Computed values

With PET-OMat-S (machine-learned potential), we obtain for Cd3In2GaP3Se3 [Cm] ((010) plane strained biaxially by +1.6%, remaining dimensions unchanged) a lowest zone-center optical phonon frequency (negative if imaginary) of 47.02 cm-1.
With DFT (PBEsol), we obtain for SrAgPtSi2 [I-4m2] a C33 of 171.7 GPa, a C44 of 60.83 GPa, an unscreened plasma energy averaged over polarisation directions of 5.097 eV, an ω_p (basal plane) of 4.860 eV, a c-axis Drude plasma frequency of 5.541 eV and a product of resistivity and electron mean free path, averaged over directions of 13.04 10⁻¹⁶ Ω m².
Calculations on C5H8BrIN2OS [P-1] with r2SCAN+rVV10 yield a 24 component of the elastic stiffness tensor in Voigt notation of 12.5 GPa, a 25 component of the elastic stiffness tensor in Voigt notation of -0.2 GPa, a 26 component of the elastic stiffness tensor in Voigt notation of -0.3 GPa, a 34 component of the elastic stiffness tensor in Voigt notation of 2.4 GPa, a 35 component of the elastic stiffness tensor in Voigt notation of -1.6 GPa and a 36 component of the elastic stiffness tensor in Voigt notation of -0.8 GPa.
Calculations on K3Tl3ZrO8 [R-3m] with hybrid DFT (HSE06) yield a calculated direct band gap of 2.31 eV, a calculated band gap with SOC of 2.18 eV and a calculated smallest same-k valence-to-conduction gap with SOC of 2.30 eV.
Calculations on Al3B5N5Sb3 [P3m1] with r2SCAN+rVV10 (remark: doubtful: the result may have an error that comes from the set-up or the analysis) yield a mean distance between the Sb site and its first-shell neighbors of 2.776 Å.
Calculations on FeNi2Cu [Pmmm] with DFT (r2SCAN) yield a saturation magnetisation μ_0M_s of 1.12 T and a spin polarisation P(E_F) of -48 %.
With r2SCAN+rVV10, we obtain for VSn2Se4Te2 [C2/m] (remark: not the ground state) a volume of 25.9 Å³/atom.
Calculations on CrCo [Pm-3m] (using the CrAl cell parameters) with PBEsol+DMFT yield a long-time d-shell moment in the paramagnet (maximum over sites) of 3.840 μB and a maximum short-time (τ = 0) d-shell moment of 4.029 μB.
Calculations on BaSrNiRh [R3m] with r2SCAN+rVV10 yield a K_0 of 25 GPa.
With DFT (r2SCAN), we obtain for MnRu3Al4 [I4/mmm] a Mn 3d orbital occupancy per atom of 5.6, a mean energy of the filled manganese 3d states measured from the Fermi level of -3.06 eV, a Ru 4d orbital occupancy per atom of 7.7, a mean energy of the filled ruthenium 4d states measured from the Fermi level of -2.31 eV, an Al 3p orbital occupancy per atom of 2.1 and a mean energy of the filled aluminum 3p states measured from the Fermi level of -3.89 eV.
With DFT (r2SCAN), we obtain for CuAu3 [I4/mmm] a reflectance (λ = 450 nm) of 46 %, a reflectance (λ = 550 nm) of 60 %, a reflectance (λ = 633 nm) of 71 % and a reflectance (λ = 650 nm) of 75 %.
With DFT (r2SCAN), we obtain for LiTh2Si2 [P4/mbm] an ε_2 at 3 eV excluding the intraband (Drude) term of 14 and an ε_2 at 5 eV excluding the intraband (Drude) term of 5.5.